DFT results

When sulfur on the oxygen site paired with yttrium on the hafnium site in monoclinic hafnium oxide is calculated with DFT-HSE06 (remark: S_O–Y_Hf(+7) may not be converged; a level of S_O–Y_Hf may be missing), the metastable transition level above valence band (+7/+6) is 1.20 eV and the metastable transition level below conduction band (+7/+6) is 4.49 eV.